Calculated properties

| formula | space group | system | theory | remark | zero-phonon line (ZPL) for hole capture at q = +1 [eV] | relaxation energy E_rel (hole capture, initial charge +1) [eV] | average phonon energy ⟨ħω⟩ for hole trapping at a defect of charge +1 [meV] | lower limit of the Huang-Rhys parameter for hole capture at q = +1 | classical barrier for nonradiative hole capture in charge state +1 [eV] | luminescence band maximum for radiative capture of a hole by the defect with charge +1 [eV] |
|---|---|---|---|---|---|---|---|---|---|---|
| zinc-blende CdS | F-43m | interstitial Fe | HSE | further charges may be stable | 1.77 | 0.94 | 22 | 43.9 | 0.18 | 0.83 |